Computed values

[r2SCAN with independent particles and HSE06's gap, at 589 nm] Ca3PbSe4 [Pmmm], gap: HSE06, wavelength: 589, thickness: 500: refractive index n at 589 nm (below the direct band gap) = 2.93, birefringence at 589 nm (if below the direct band gap) = 0.570